HSE gives Hf3WC4 (C2/m, #12) a unit cell volume (16 atoms) of 188.9 Å³.
r²SCAN gives Np3Si (I4/mmm, #139) a unit cell volume (16 atoms) of 339.0 Å³.
r2SCAN+rVV10+SOC predicts that Si2S3 (R-3m, #166) has a volume of the conventional unit cell (hexagonal axes, 15 atoms) of 261.2 Å³ and a volume per atom of 17.41 Å³.
PET-OMAD-S (machine-learned potential) gives HfZr2Mg3 (I4/mmm) a cell volume (24 atoms) of 502.2 Å³.
GGA-PBE gives B19 TiPd (Pmma) a unit cell volume of 63.00 Å³, a number of atoms in the cell of 4 and a volume per atom of 15.75 Å³.
GGA-PBE gives DyVC4 (Pbam, #55) a unit cell volume of 227.5 Å³, a number of formula units Z of 4 and a volume per atom of 9.480 Å³.
revTPSS gives HgCl2 (Pnma, #62) (remark: it relaxed far from the starting structure) a cell volume of 449.4 Å³ and a number of atoms in the cell of 12.
PET-OMAD-S (machine-learned potential) predicts that Ga4AlSb5 (I-4, #82) has a unit cell volume of 572.7 Å³ and a number of atoms in the cell of 20.
rev-vdW-DF2 gives NbSn3Se7Te (P3m1, #156) a unit-cell volume (12 atoms) of 296.0 Å³.
r2SCAN+D3(BJ)-ATM predicts that NaBa2AgBr6 (R3, #146) has a cell volume V (hexagonal axes, 30 atoms) of 1017 Å³.
GGA-PBEsol gives B2 TaW a conventional cell volume (Z = 1) of 33.02 Å³.
r2SCAN+rVV10 gives Pb3FeSn12Te16 (R3m, #160) a unit-cell volume (hexagonal axes, 96 atoms) of 3031 Å³.
AM05 predicts that PtPd (I41/amd, #141) has a unit-cell volume of 117.1 Å³ and a number of atoms in the cell of 8.
DFT-LDA gives La2TiFeO6 (P4/mmm, #123) a volume of the unit cell (Z = 1) of 110.8 Å³.
r²SCAN predicts that PtAu2O5 (Pmma, #51) has a volume of the conventional unit cell of 231.8 Å³ and a number of formula units Z of 2.
MACE-MPA-0 (machine-learned potential) predicts that In2Al8P5As5 (Cm, #8) has a unit-cell volume of 919.1 Å³, a number of atoms in the cell of 40 and a volume per atom of 22.98 Å³.